Computed values

Formula, Theory, Remark, Result
amorphous zirconium tantalum oxide (Ta/(Zr+Ta) = 0.36), r2SCAN+rVV10, a learned potential made the glass, isochoric specific heat capacity from harmonic phonons at 500 K 0.445 J/g·K; isochoric specific heat capacity from harmonic phonons at 600 K 0.461 J/g·K
"amorphous zirconium hafnium barium scandium oxide (Hf/(Zr+Hf+Ba+Sc) = 0.21, Ba/(Zr+Hf+Ba+Sc) = 0.17, Sc/(Zr+Hf+Ba+Sc) = 0.07)", r2SCAN+rVV10, a learned potential made the glass, isochoric specific heat capacity from harmonic phonons at 500 K 0.440 J/g·K; isochoric specific heat capacity from harmonic phonons at 600 K 0.453 J/g·K
amorphous SiC19 (3.284 g/cm3), r2SCAN+rVV10, a learned potential made the glass, isochoric specific heat capacity from harmonic phonons at 500 K 1.17 J/g·K; isochoric specific heat capacity from harmonic phonons at 600 K 1.34 J/g·K
"amorphous Si0.822C0.178:H (27 at.% H, 1.908 g/cm3)", r2SCAN+rVV10, a learned potential made the glass; the alloy has partly unmixed, isochoric specific heat capacity from harmonic phonons at 500 K 1.03 J/g·K; isochoric specific heat capacity from harmonic phonons at 600 K 1.08 J/g·K
"amorphous Ti-Co (44 at.% Co, balance Ti)", r2SCAN, a learned potential made the glass, isochoric specific heat capacity from harmonic phonons at 100 K 0.272 J/g·K; isochoric specific heat capacity from harmonic phonons at 150 K 0.360 J/g·K; isochoric specific heat capacity from harmonic phonons at 200 K 0.403 J/g·K; isochoric specific heat capacity from harmonic phonons at 250 K 0.426 J/g·K; isochoric specific heat capacity from harmonic phonons at 300 K 0.440 J/g·K; isochoric specific heat capacity from harmonic phonons at 400 K 0.454 J/g·K
"amorphous SiAlCaON (19.3 at.% Si, 14.4 at.% Al, 10.1 at.% Ca, 28.1 at.% O and 28.1 at.% N)", r2SCAN+rVV10, a learned potential made the glass, isochoric specific heat capacity from harmonic phonons at 100 K 0.231 J/g·K; isochoric specific heat capacity from harmonic phonons at 150 K 0.388 J/g·K; isochoric specific heat capacity from harmonic phonons at 200 K 0.524 J/g·K; isochoric specific heat capacity from harmonic phonons at 250 K 0.635 J/g·K; isochoric specific heat capacity from harmonic phonons at 300 K 0.726 J/g·K; isochoric specific heat capacity from harmonic phonons at 400 K 0.855 J/g·K
amorphous Ge22Sb5Te49Se24, r2SCAN+rVV10, a learned potential made the glass, isochoric specific heat capacity from harmonic phonons at 100 K 0.184 J/g·K; isochoric specific heat capacity from harmonic phonons at 150 K 0.210 J/g·K; isochoric specific heat capacity from harmonic phonons at 200 K 0.222 J/g·K; isochoric specific heat capacity from harmonic phonons at 250 K 0.228 J/g·K; isochoric specific heat capacity from harmonic phonons at 300 K 0.232 J/g·K; isochoric specific heat capacity from harmonic phonons at 400 K 0.236 J/g·K
"amorphous silicon lanthanum hafnium oxide (La/(Si+La+Hf) = 0.3, Hf/(Si+La+Hf) = 0.2)", r2SCAN+rVV10, a learned potential made the glass, isochoric specific heat capacity from harmonic phonons at 500 K 0.497 J/g·K; isochoric specific heat capacity from harmonic phonons at 600 K 0.520 J/g·K
"amorphous Te-S-Sb (38 at.% S and 13 at.% Sb, balance Te)", r2SCAN+rVV10, a learned potential made the glass, isochoric specific heat capacity from harmonic phonons at 500 K 0.270 J/g·K; isochoric specific heat capacity from harmonic phonons at 600 K 0.272 J/g·K
amorphous Hf53Sc47 oxide, r2SCAN+rVV10, a learned potential made the glass, isochoric specific heat capacity from harmonic phonons at 100 K 0.142 J/g·K; isochoric specific heat capacity from harmonic phonons at 150 K 0.221 J/g·K; isochoric specific heat capacity from harmonic phonons at 200 K 0.284 J/g·K; isochoric specific heat capacity from harmonic phonons at 250 K 0.330 J/g·K; isochoric specific heat capacity from harmonic phonons at 300 K 0.364 J/g·K; isochoric specific heat capacity from harmonic phonons at 400 K 0.406 J/g·K
amorphous lanthanum hafnium oxide (Hf/(La+Hf) = 0.47), r2SCAN+rVV10, a learned potential made the glass, isochoric specific heat capacity from harmonic phonons at 100 K 0.143 J/g·K; isochoric specific heat capacity from harmonic phonons at 150 K 0.203 J/g·K; isochoric specific heat capacity from harmonic phonons at 200 K 0.246 J/g·K; isochoric specific heat capacity from harmonic phonons at 250 K 0.277 J/g·K; isochoric specific heat capacity from harmonic phonons at 300 K 0.298 J/g·K; isochoric specific heat capacity from harmonic phonons at 400 K 0.324 J/g·K
"amorphous Fe-P (23 at.% P, balance Fe)", r2SCAN, a learned potential made the glass, isochoric specific heat capacity from harmonic phonons at 100 K 0.252 J/g·K; isochoric specific heat capacity from harmonic phonons at 150 K 0.347 J/g·K; isochoric specific heat capacity from harmonic phonons at 200 K 0.400 J/g·K; isochoric specific heat capacity from harmonic phonons at 250 K 0.430 J/g·K; isochoric specific heat capacity from harmonic phonons at 300 K 0.448 J/g·K; isochoric specific heat capacity from harmonic phonons at 400 K 0.468 J/g·K